Simulation summary

[DFT-PBE] Sr₂ZrSnO₆ (I4/m, tetragonal): unit cell volume = 278.7 Å³, number of formula units Z = 2
[DFT-r2SCAN] Hf₄CN₃ (Cmmm, orthorhombic): cell volume = 189.2 Å³, number of formula units Z = 2
[DFT-r2SCAN] tungsten dinitride (P6₃/mmc, hexagonal): cell volume V = 57.05 Å³, number of formula units Z = 2, volume per atom = 9.508 Å³
[DFT-r2SCAN] Ti₂Ge (I4/mmm, tetragonal): volume of the conventional unit cell = 95.20 Å³, number of formula units Z = 2
[DFT-r2SCAN] LaCu₃Zn (I4mm, tetragonal): cell volume V (Z = 2) = 176.2 Å³
[r²SCAN-L] Mg₃Pd₄Sn₂ (P3̄m1, trigonal): cell volume V = 155.8 Å³, number of formula units Z = 1, volume per atom = 17.31 Å³
[SG4] GaAlP2 (R-3m): volume of the unit cell (hexagonal axes) = 489.7 Å³, number of formula units Z = 6
[DFT-r2SCAN] Sc6ON4 (C2/m): unit cell volume (Z = 2) = 273.8 Å³
[DFT-r2SCAN] Cr2GeO5 (P-1): volume of the unit cell (Z = 4) = 336.0 Å³
[r²SCAN+rVV10] Pb3(IO3)2F4 (C2/m): conventional cell volume = 523.8 Å³, number of formula units Z = 2, volume per atom = 17.46 Å³
[MACE-MPA-0 (machine-learned potential)] Ti2C (Cmcm): cell volume (Z = 4) = 157.3 Å³
[DFT-PBE] α-ScHO2 (Pnma): volume of the unit cell (16 atoms) = 161.8 Å³, volume per atom = 10.11 Å³
[PET-OMAD-S (machine-learned potential)] Li6Ba4TaNbN8 (C2): unit-cell volume = 602.7 Å³, number of atoms in the cell = 40
[OFR2] copper(II) oxide (C2/m, monoclinic): unit cell volume (Z = 4) = 78.80 Å³
[DFT-r2SCAN] Zn8SnSiGe2 (I4/mmm): unit cell volume (24 atoms) = 437.2 Å³
[PET-OMAD-S (machine-learned potential)] Ti2Ru3RhAl2 (P4/mmm): unit cell volume (Z = 1) = 109.7 Å³
[PET-MAD-S 1.6 (machine-learned potential)] Zn₄S₃Se (P3m1, trigonal): volume of the conventional unit cell = 162.9 Å³, number of formula units Z = 1, volume per atom = 20.36 Å³
[SevenNet-l3i5 (machine-learned potential)] In₃SbAs₂ (P3m1, trigonal): unit cell volume = 191.8 Å³, number of atoms in the cell = 6
[DFT-r2SCAN] SrIr₃B₂ (P6/mmm, hexagonal): unit cell volume (Z = 1) = 82.14 Å³
[r²SCANh] Ga₁₆Sn₇GeO₄₀ (Pmm2, orthorhombic): volume of the unit cell = 741.8 Å³, number of formula units Z = 1
[r²SCAN+rVV10] MgBe₂N₂ (P3̄m1, trigonal): volume of the unit cell = 37.70 Å³, number of formula units Z = 1
[DFT-PBEsol] fcc copper: cell volume V = 45.04 Å³, number of atoms in the cell = 4
[DFT-r2SCAN] Ho₃Pd₂Ge₃ (Cmcm, orthorhombic): conventional cell volume (32 atoms) = 640.3 Å³
[PET-OMat-S (machine-learned potential)] T′-lanthanum cuprate: unit cell volume = 203.9 Å³, number of atoms in the cell = 14
[PET-OMat-S (machine-learned potential)] C11b Cr₂Al (I4/mmm, tetragonal): unit cell volume = 76.95 Å³, number of atoms in the cell = 6
[DFT-HSE06] LaRuFeSi2 (I-4m2): cell volume V = 169.4 Å³, number of atoms in the cell = 10
[PET-OMat-S (machine-learned potential)] HfTa (P3̄m1, trigonal): unit cell volume (Z = 2) = 81.22 Å³
[WC] Ba₃SrO₄ (Pm3̄m, cubic): conventional cell volume (8 atoms) = 160.4 Å³, volume per atom = 20.06 Å³
[PET-OMAD-S (machine-learned potential)] platinum monogermanide (F4̄3m, cubic): unit cell volume (8 atoms) = 170.0 Å³
[r²SCAN+rVV10] BaInGaTe₄ (P4/nbm, tetragonal): unit cell volume = 497.1 Å³, number of formula units Z = 2
[r²SCAN+rVV10] ScInS₂ (P2₁/m, monoclinic): volume of the unit cell (8 atoms) = 187.3 Å³
[r²SCAN+SOC] CaLaPdCu (Pm, monoclinic): unit-cell volume (4 atoms) = 98.05 Å³